compound, space group, theory, R at λ = 450 nm [%], R at λ = 550 nm [%], R at λ = 633 nm [%], R at λ = 650 nm [%]
Ga3RhSc, "Pm-3m, No. 221", r²SCAN, 47, 51, 51, 50
CaLa5Se6, C2/m, r2SCAN+rVV10, 11, 22, 21, 26
Pd2Sr3, "P4/mbm, No. 127", r²SCAN, 44, 49, 50, 51
ZnNiPr, "P-62m, No. 189", r²SCAN, 57, 60, 53, 53
Gd2Ag, I4/mmm, r²SCAN, 51, 53, 50, 50
IrSc2Si, "Amm2, No. 38", r²SCAN, 48, 59, 65, 65
wurtzite mercury selenide, -, r2SCAN+rVV10, 30, 30, 29, 28
Al5Ti3, "I4/mmm, No. 139", r²SCAN, 52, 55, 57, 58
manganese aluminum boride, "P4/mbm, No. 127", r²SCAN, 46, 53, 52, 51
Al6RhSr, "P4/mmm, No. 123", r²SCAN, 53, 50, 51, 54
ScNiB3, Cmcm, r²SCAN, 46, 53, 53, 54
GaHfRu2, "Fm-3m, No. 225", r²SCAN, 33, 52, 47, 45
TiCuZnSn, Pmmm, r²SCAN, 43, 48, 48, 48
Cu3ScSi2, "Immm, No. 71", r²SCAN, 55, 51, 54, 54
La2RhIn6Sn2, P4/mmm, r²SCAN, 61, 63, 64, 65
CaF, P4/nmm, r2SCAN+rVV10, 24, 54, 62, 63